DFT results

| formula | space group | case | theory | charge-state transition level (0/-1) referenced to the VBM [eV] | charge-state transition level (0/-1) under the CBM [eV] |
|---|---|---|---|---|---|
| bixbyite indium oxide | Ia3̄ | Ga_In-Zn_In complex | HSE06 | 1.01 | 1.60 |
| α-quartz SiO2 | P3221 | Bi on Si's site | r²SCAN with HSE06 band edges | 3.91 | 3.87 |